Calculations on BiZn2O6P (#62) with DFT-HSE06 yield a calculated least direct gap of 4.67 eV, a calculated band gap with spin-orbit coupling of 4.22 eV and a calculated least direct gap with spin-orbit coupling of 4.32 eV.

Measurements on CaTiO3 (orthorhombic perovskite, Pnma) find a smallest direct gap of 3.5 eV (Gamma-Gamma, approximate). Measurements on CaTiO3 (perovskite, Pnma) find a band gap of 3.5 eV (approximate). With DFT-HSE06, we obtain for CaTiO3 (P4mm) a calculated least direct gap of 4.48 eV and a calculated band gap with spin-orbit coupling of 3.76 eV.